Simulation summary

NbNi2As3 in #194 / r2SCAN+rVV10 / conventional cell volume: 183.2 Å³ / number of formula units Z: 2
InAlO3 in #161 / r2SCAN+rVV10 / conventional cell volume (hexagonal axes): 302.7 Å³ / number of atoms in the cell: 30
Mg5VO6 in #12 / PET-OMat-S (machine-learned potential) / conventional cell volume: 236.0 Å³ / number of formula units Z: 2
HfWMo2Se8 in #5 / r2SCAN+rVV10 / conventional cell volume: 519.8 Å³ / number of atoms in the cell: 24